With HSE03, we obtain for BeGeLiNaSe₄ [I4̄] a volume of the unit cell (Z = 2) of 370.8 Å³.

With GGA-PBEsol, we obtain for AuMgSb [F4̄3m] a volume of the unit cell (Z = 4) of 268.4 Å³.

With r²SCAN, we obtain for Cu₃VZn₂ [P4/mmm] a volume of the unit cell (6 atoms) of 74.36 Å³.

Calculations on Cs2KGdCl6 [P21/c] with GGA-PBE yield a volume of the unit cell (20 atoms) of 733.8 Å³.

With GGA-PBEsol, we obtain for A15 trivanadium silicide a volume of the unit cell (Z = 2) of 101.5 Å³.

With SevenNet-0 (machine-learned potential), we obtain for O₈P₂SrZr [P3̄m1] a volume of the unit cell of 175.9 Å³, a number of atoms in the cell of 12 and a volume per atom of 14.66 Å³.

With HSE12s, we obtain for InIrRhTa [I4̄m2] a volume of the unit cell of 126.9 Å³, a number of formula units Z of 2 and a volume per atom of 15.87 Å³.

Calculations on 2H-SnS2 [P-3m1] with PET-OMat-S+D3(BJ) (machine-learned potential) yield a volume of the unit cell of 67.82 Å³ and a number of formula units Z of 1.